| compound | space group | system | method | remark | formation energy [eV per atom] | observed |
|---|---|---|---|---|---|---|
| K₂Pt₃Se₄ | Fmmm, No. 69 | - | WC | - | -0.63 | - |
| BaCoO₅Te | C2/c, No. 15 | - | r²SCAN+U | - | -1.84 | - |
| Al₃Cu₂La₂ | C2/m, No. 12 | - | r²SCAN | - | -0.41 | - |
| Au₂CaLa | Fm3̄m, No. 225 | - | r²SCAN | - | -0.87 | - |
| zinc diarsenide | I4₁22, No. 98 | - | r²SCAN | - | -0.15 | ZnAs2 (P21/c): formation enthalpy = -41.8 kJ/mol, or -0.144 eV/atom (single crystal, 298.15 K) |
| Re₅V₃ | P4/mmm, No. 123 | - | r²SCAN | - | -0.29 | - |
| magnesite (magnesium carbonate) | - | - | HSEsol | - | -2.20 | formation enthalpy = -1095.8 kJ/mol (298 K) |
| Sc2CrIrO8 | Cmmm | - | r²SCAN | - | -2.31 | - |
| Zr2RhCo | R-3m | - | PET-OMat-S (machine-learned potential) | - | -0.51 | - |
| zinc hydroxyfluoride | Pnma, No. 62 | - | r²SCAN | - | -1.79 | - |
| InS₃ | P1, No. 1 | - | rSCAN | doubtful: it includes the strain energy of another functional's geometry | -0.38 | - |
| cristobalite-type BPO4 | I-4 | - | PBE | - | -2.28 | - |
| ordered Hf₂Fe₂IrRhAl₀.₅In₁.₅ | Fmm2, No. 42 | - | PBEsol | - | -0.50 | - |
| Nb₂ZnZr₂ | I4/mmm, No. 139 | - | r²SCAN | - | -0.12 | - |
| half-Heusler BiHfIr | - | - | r²SCAN+rVV10 | - | -0.69 | - |
| As₃Sc₁₀Te₃ | P6̄2m, No. 189 | - | PBEsol | - | -1.03 | - |
| HfPt₂S₁₀Ta₂ | C2/m, No. 12 | - | rVV10 | - | -0.93 | - |
| ordered Mg₀.₅Hg₀.₂₅Zn₀.₂₅Se₀.₂₅Te₀.₇₅ | Amm2, No. 38 | - | mBEEF | doubtful: it includes the strain energy of another functional's geometry | -0.77 | - |
| NiSb₂Ti₄ | I4/mcm, No. 140 | - | r²SCAN | - | -0.52 | - |
| B₆CrNb₂ | P6/mmm, No. 191 | - | MS-PBEl | doubtful: it includes the strain energy of another functional's geometry | -0.57 | - |
| ErYCl3 | C2/m | - | r²SCAN+rVV10 | - | -2.23 | - |
| Ba2Pd3Sb4 | I4/mmm | - | r²SCAN | - | -0.85 | - |
| FeNb₆Sb₂ | P6̄2m, No. 189 | - | HSE06 | doubtful: the reference from which the result counts may be unsound | -0.09 | - |
| Pd₃Pt₂ | I4/mmm, No. 139 | - | r²SCAN-L | - | -0.03 | - |
| Al₃CuPd₂ | P4/mmm, No. 123 | - | PET-OMat-S (machine-learned potential) | - | -0.65 | - |
| Cs₂F₄Sn | Cmcm, No. 63 | - | r²SCAN | - | -2.75 | - |
| ordered Ga₀.₇₅Al₀.₂₅As₀.₅Sb₀.₅ | Pmm2, No. 25 | - | r²SCAN | - | -0.33 | - |
| Sr0.25Ca0.75Ta2O6 | Pnma | random alloy | r²SCAN | - | -3.29 | - |
| La₃MgPt₈ | R3m, No. 160 | - | r²SCAN | - | -1.07 | - |
| beta-K3AlF6 | I4/m | - | PBEsol | - | -3.18 | K3AlF6 (I41/a): formation enthalpy = -3358.1 kJ/mol |
| wurtz-kesterite Li₂Se₄SnZn | - | - | r²SCAN | - | -0.95 | - |
| SrAg2Ga2 | I4/mmm | - | r²SCAN | - | -0.34 | - |